We ran DFT (PBEsol) on a (10-10) film of Ba2TiMnSe6 (about 12 Å thick) (remark: not the ground state) and found that its vacuum work function is 4.1 eV. When Ga2In3 [C2/c, No. 15] is calculated with r2SCAN meta-GGA, the reflectance at 450 nm is 83 %, the reflectance at 550 nm is 82 %, the reflectance at 633 nm is 83 % and the reflectance at 650 nm is 83 %. We ran r2SCAN meta-GGA on Zn4Cr [I4/m, No. 87] and found that its partial DOS of Cr 3d states at EF per eV and Cr atom is 0.43 and its partial DOS of Zn 3d states at EF per eV and Zn atom is 0.006. We ran r2SCAN meta-GGA on CuRuNiNb [Pmmm, No. 47] and found that its elastic shear modulus is 102 GPa, its elastic modulus is 266 GPa, its Poisson's ratio is 0.31, its calculated density is 9.94 g/cm^3, its bulk modulus under hydrostatic loading is 229 GPa and its elastic anisotropy (universal index) is 0.73. We ran r2SCAN meta-GGA on Cu2TiP [I41/amd, No. 141] and found that its one-dimensional r.m.s. amplitude of vibration of titanium atoms at 0 K is 0.042 angstrom, its one-dimensional r.m.s. amplitude of vibration of copper atoms at 0 K is 0.042 angstrom and its one-dimensional r.m.s. amplitude of vibration of phosphorus atoms at 0 K is 0.044 angstrom. We ran r2SCAN+rVV10 on ZrHfSeS5 [Pm, No. 6] (temp. 600 K) and found that its a-axis lattice thermal conductivity is 4.1 W m⁻¹ K⁻¹, its κ_lat (b axis) is 7.7 W m⁻¹ K⁻¹ and its lattice thermal conductivity κl in the c direction is 0.79 W m⁻¹ K⁻¹. We ran HSE06 + SOC on electrons in the conduction band of Pb4Zr3TiO12 (PZT 75/25) [Cm, No. 8] and found that its thermopower at 300 K for a doping level of 1e+18 cm⁻³ is -409 μV K⁻¹, its thermopower at 300 K for a doping level of 1e+19 cm⁻³ is -224 μV K⁻¹, its thermopower at 300 K for a doping level of 1e+20 cm⁻³ is -92 μV K⁻¹ and its thermopower at 300 K for a doping level of 1e+21 cm⁻³ is -29 μV K⁻¹. We ran r2SCAN+rVV10 on SmTlSe2 [R-3m, No. 166] and found that its mean Tl on-site force constant is 26 N/m, its mean Sm on-site force constant is 113 N/m and its mean Se on-site force constant is 79 N/m.